Within HSE06 hybrid DFT, Cd3S2Se (Cc) is found to have a volume of the unit cell (24 atoms) of 639.9 Å³.
Ti2Ca2S5O (Fmm2) was studied in MACE-MPA-0 (machine-learned potential), where its volume of the unit cell (40 atoms) equals 755.8 Å³.
Sn2Ga2Mg4CaSr (Amm2) was studied in PET-MAD-S 1.6 (machine-learned potential), where its volume of the unit cell (20 atoms) equals 506.2 Å³ and its volume per atom equals 25.31 Å³.
Ir2WV (Imma) was studied in GGA-PBEsol, where its volume of the unit cell (16 atoms) equals 227.4 Å³.
Sn4AuIn4Cu (C2) was studied in PET-OMat-S (machine-learned potential), where its volume of the unit cell (20 atoms) equals 501.5 Å³.
Within r2SCAN+rVV10, Rb3Er3PuS8 (R-3m) is found to have a volume of the unit cell (hexagonal axes, Z = 3) of 1264 Å³.
Within GGA-PBE, TiSiC2 (P3m1) is found to have a volume of the unit cell of 47.29 Å³, a number of atoms in the cell of 4 and a volume per atom of 11.82 Å³.
Within GGA-PBEsol, Ba3B2As4 (P212121) is found to have a volume of the unit cell (Z = 4) of 1086 Å³.
Within r2SCAN+U, titanous fluoride (TiF3) (Pm) is found to have a volume of the unit cell of 88.08 Å³ and a number of atoms in the cell of 8.
ScAgO2 (R-3m) was studied in GGA-PBEsol, where its volume of the unit cell (hexagonal axes, 12 atoms) equals 190.1 Å³ and its volume per atom equals 15.84 Å³.
MoSeTe (P-6m2) was studied in PBE+D3(BJ), where its volume of the unit cell equals 130.9 Å³ and its number of formula units Z equals 2.
MgAg2GeTe4 (I-4) was studied in HSE06 hybrid DFT, where its volume of the unit cell equals 513.6 Å³ and its number of formula units Z equals 2.
GaSc2N3 (I4/mmm) was studied in GGA-PBEsol, where its volume of the unit cell equals 128.5 Å³ and its number of formula units Z equals 2.
SnGe (P63/mmc) was studied in DFT-LDA, where its volume of the unit cell equals 91.90 Å³ and its number of formula units Z equals 2.
Within SOGGA11, Pd6Mg4SbAs (C2/m) is found to have a volume of the unit cell (24 atoms) of 402.8 Å³ and a volume per atom of 16.78 Å³.
AlAgLi2 (F-43m) was studied in HSE06 hybrid DFT, where its volume of the unit cell equals 249.5 Å³ and its number of formula units Z equals 4.
Within HISS, NbTaMg4N6 (C2) is found to have a volume of the unit cell of 290.4 Å³ and a number of formula units Z of 2.
AlCoY (Pnma) was studied in r2SCAN meta-GGA, where its volume of the unit cell (12 atoms) equals 220.7 Å³.
Within MACE-MPA-0 (machine-learned potential), Ga5InN4As2 (Cm) is found to have a volume of the unit cell (24 atoms) of 379.9 Å³.
TiBi6O14 (R32) was studied in r2SCAN meta-GGA, where its volume of the unit cell (hexagonal axes) equals 940.0 Å³ and its number of formula units Z equals 3.
Within GGA-PBEsol, PdMnTe2 (P-3m1) is found to have a volume of the unit cell of 83.97 Å³ and a number of formula units Z of 1.
Within r2SCAN+D3(BJ), InGaSSe (R3m) is found to have a volume of the unit cell (hexagonal axes) of 607.8 Å³, a number of formula units Z of 6 and a volume per atom of 25.33 Å³.
SnRa2 (Fm-3m) was studied in r2SCAN+SOC, where its volume of the unit cell (12 atoms) equals 645.1 Å³.
Within r2SCAN meta-GGA, Ti2ZrGeO8 (Cmm2) is found to have a volume of the unit cell (Z = 2) of 257.8 Å³ and a volume per atom of 10.74 Å³.